DFT results

r2SCAN meta-GGA predicts that TiCrB4 (titanium chromium boride) (P6/mmm) (NM calculation) has a density of 4.99 g/cm³, a cohesive energy of 6.13 eV/atom and a states at Fermi level of 0.498 per eV per atom.
r2SCAN meta-GGA predicts that Cu7Ag (I4/mmm) has a mean Bader basin volume (Cu) of 11.7 Å³ and a mean Bader basin volume (Ag) of 15.4 Å³.
r2SCAN meta-GGA predicts that Y6GeP2Se3 (C2/m) has an electrons per atom (filled shells, Y 4d) of 2.0, an electrons per atom (filled shells, Ge 4s) of 1.3, a band centre from the Fermi level (filled shells, Ge 4s) of -8.44 eV, an electrons per atom (filled shells, Ge 4p) of 3.3, a band centre from the Fermi level (filled shells, Ge 4p) of -1.91 eV and an electrons per atom (filled shells, P 3p) of 4.0.
r2SCAN meta-GGA gives B substituting for Si (site 1 of 2) in Ta2MoSi2C5 (P3m1) (1 in 8) a lattice constant a of 3.204 Å, a lattice constant c of 13.69 Å, a mean distance from the doped site to its 4 nearest neighbours of 1.815 Å and a change in volume per atom of -1.387 %.
TPSS predicts that arsenic at the phosphorus position in MgNiP (magnesium nickel phosphide) (P6_3/mmc) (substituted fraction x = 1/8) (remark: doubtful: it includes the strain energy of another functional's geometry) has a substitution energy of 0.52 eV.
r2SCAN with HSE06 band edges gives the AuCr/a-Al2O3 interface (remark: a learned potential made the glass; doubtful) a hole barrier of 3.804 eV.
r2SCAN with HSE06 band edges gives C on O's site in Al11O15N (P1) (site 1a at 0.78 0.74 0.99) a zero phonon line (electron capture at charge 0) of 3.40 eV and a classical barrier to nonradiative capture (electron capture at charge 0) of 0.01 eV.
r2SCAN meta-GGA gives the Y-Ni-Bi compound Y12Ni6Bi (Im-3) a volume of 24.6 Å³/atom.
r2SCAN meta-GGA predicts that the Y-Co-Sn compound YCo3Sn2 (P6/mmm) has an absorption of a small sphere in water (400 to 700 nm) of 17 μm²/μm³ and an absorption of a small sphere in water (700 to 1350 nm) of 5.9 μm²/μm³.
HSE06 with spin–orbit coupling predicts that BeGeAsP (I2_12_12_1) has a undoped Seebeck coefficient (900 K) of 69 μV/K.
r2SCAN meta-GGA predicts that Dion–Jacobson rubidium calcium tantalate (remark: has imaginary modes; without LO-TO splitting) has a top optical phonon of 936 cm-1.
r2SCAN meta-GGA predicts that the In-Ga-Sn compound InGaSn3 (P2_1/m) has a states at Fermi level with spin-orbit coupling of 0.45 per eV per atom.